First-principles data

GaInTeS5 [P1] by TM => ΔEf -0.39 eV per atom
Zn3Sr [R-3m] by DFT-HSE06 (remark: doubtful: it includes the strain energy of another functional's geometry) => ΔEf -0.18 eV per atom
Pd6Au3Al [P21/m] by DFT-r2SCAN => ΔEf -0.33 eV per atom
Np2PdKS4 [Cmcm] by DFT-r2SCAN => ΔEf -1.73 eV per atom